r2SCAN gives SnVSe2 (R-3m, #166) a calculated Eg of 0.00 eV.
r²SCAN+U+rVV10 gives Cs2Cu3PaCl12 (R-3m, #166) a mean atomic volume of 30.9 Å^3/atom.
r2SCAN predicts that Ca2LaS3 (Immm, #71) has an optical reflectivity R at 450 nm of 9 %, an optical reflectivity R at 550 nm of 7 %, an optical reflectivity R at 633 nm of 11 % and an optical reflectivity R at 650 nm of 11 %.
r2SCAN gives Ca8AgZn2 (C2/m, #12) a shear modulus of 11.2 GPa, a Young's modulus E of 29.1 GPa, a Poisson ratio (ν) of 0.30, a D_calc of 2.63 g/cm3, an inverse volume compressibility of 23.9 GPa and a universal anisotropy index A^U of 0.53.